Simulation summary

TaAu<sub>2</sub>Cu (P4/mmm) was studied in r2SCAN meta-GGA, where its cell volume V equals 63.66 Å³ and its number of formula units Z equals 1. K2Be3SiAs4 (C222) was studied in r2SCAN meta-GGA, where its cell volume (Z = 2) equals 408.4 Å³. Within MACE-MPA-0 (machine-learned potential), MgVF<sub>5</sub> (C2/c) is found to have a unit-cell volume (28 atoms) of 362.3 Å³. Within MACE-MPA-0 (machine-learned potential), ordered PbZr<sub>0.5</sub>Ti<sub>0.5</sub>O<sub>3</sub> (I4/m) is found to have a unit cell volume (20 atoms) of 271.0 Å³. Within r2SCAN meta-GGA, La<sub>2</sub>PbHfO<sub>6</sub> (P4/mmm) (remark: doubtful) is found to have a conventional cell volume of 153.3 Å³ and a number of formula units Z of 1. Within HSE06 hybrid DFT, K2InLiTeSe (I212121) is found to have a volume of the unit cell of 776.0 Å³ and a number of atoms in the cell of 24. BaInAsO (Pmc2<sub>1</sub>) was studied in r2SCAN+rVV10, where its cell volume (8 atoms) equals 222.2 Å³. NiFeS<sub>4</sub> (P2<sub>1</sub>/c) was studied in HSE06 hybrid DFT, where its unit cell volume equals 174.2 Å³ and its number of atoms in the cell equals 12. ordered ScTe<sub>0.5</sub>Se<sub>0.5</sub> (R3m) was studied in r2SCAN-L, where its unit cell volume (hexagonal axes, 12 atoms) equals 271.6 Å³. Within vdW-DF3-opt2, Nb<sub>2</sub>B (R-3m) is found to have a unit cell volume (hexagonal axes, Z = 6) of 254.1 Å³ and a volume per atom of 14.12 Å³. Within r2SCAN meta-GGA, ordered SrS<sub>0.25</sub>Se<sub>0.75</sub> (P4/mmm) is found to have a unit-cell volume of 240.5 Å³ and a number of atoms in the cell of 8. Within SevenNet-l3i5 (machine-learned potential), Ga<sub>3</sub>B<sub>3</sub>As<sub>4</sub>Bi<sub>2</sub> (P3m1) is found to have a conventional cell volume (Z = 1) of 248.0 Å³. Within r2SCAN meta-GGA, Ir5Sn6Bi (I4mm) is found to have a volume of the conventional unit cell (Z = 2) of 487.7 Å³. VCu2Zn (P4/m) was studied in r2SCAN meta-GGA, where its unit cell volume equals 251.0 Å³, its number of atoms in the cell equals 20 and its volume per atom equals 12.55 Å³. Zn<sub>4</sub>SSe<sub>2</sub>Te (Cm) was studied in Stillinger-Weber (force field), where its unit cell volume equals 376.6 Å³ and its number of formula units Z equals 2. C15 NbCo2 (Fd-3m) was studied in DFT (PBE), where its volume of the conventional unit cell (24 atoms) equals 303.2 Å³.